Ba2SrSeO6 [Fm-3m], La on Sr's site, in the growth that favours it most by r2SCAN with HSE06 band edges → ΔHf (EF = E_VBM + Eg/2) 0.60 eV
rhombohedral ScBi3O6 [R-3], point defect Bi_{i}, at the allowed chemical potentials that minimize its formation energy by r2SCAN with HSE06 band edges (remark: further charges may be stable) → ΔHf (EF = E_VBM + Eg/2) 2.90 eV
Zn2Ti3O8 [P4332], Ti on Zn's site, in the growth that favours it most by r2SCAN with HSE06 band edges (remark: further charges may be stable) → ΔHf (EF = E_VBM + Eg/2) -2.04 eV
orthorhombic Li2Mg2S3O12 [Pbcn], point defect O_{i}, at the allowed chemical potentials that minimize its formation energy by r2SCAN with HSE06 band edges → ΔHf (EF = E_VBM + Eg/2) 3.60 eV